DFT results

Calculations on the (130) face of Ti3SnO (Cmcm, #63) with the study of adsorption in HSE06+D4 (starting from r²SCAN's structures) yield a ΔE_H* (HSE06+D4) of -1.43 eV.
Calculations on the (001) face of Nb4N5 (I4/m, #87) with the study of adsorption in HSE06+D4 (starting from r²SCAN's structures) yield a ΔE_H* (HSE06+D4) of -0.16 eV.